Computed values

Crystal; Symmetry; System; Method; Néel temperature from HSE06 energy mapping [K]; observed
4H-SrMnO3; -; transition: Néel; HSE06 fit to orders, Monte Carlo; 167; Néel temperature 270 K (4H, lower transition, three-dimensional order)
ordered Sr0.25Ca0.75CrO2; P4/mmm, #123; transition: Néel; HSE06 fit to orders, Monte Carlo; 681; -